Calculated properties

We ran r²SCAN on CuIn<sub>3</sub> in P2<sub>1</sub>/m, #11 and found that its Drude plasma energy ħΩ_p is 7.67 eV, its RMS Fermi velocity is 10.9 ×10⁵ m/s, its λ × ρ<sub>0</sub> is 9.91 ×10⁻¹⁶ Ω m², its ħω_p,min is 6.73 eV, its highest plasma frequency ω<sub>p</sub> in any direction is 8.45 eV and its resistivity × MFP along the best axis is 8.42 ×10⁻¹⁶ Ω m². When InSb2Te in C2/m is calculated with r2SCAN+rVV10, the Drude plasma energy ħΩ_p is 5.34 eV, the RMS Fermi velocity is 9.54 ×10⁵ m/s, the λ × ρ<sub>0</sub> is 18.4 ×10⁻¹⁶ Ω m², the ħω_p,min is 3.74 eV, the highest plasma frequency ω<sub>p</sub> in any direction is 7.43 eV and the resistivity × MFP along the best axis is 11.0 ×10⁻¹⁶ Ω m².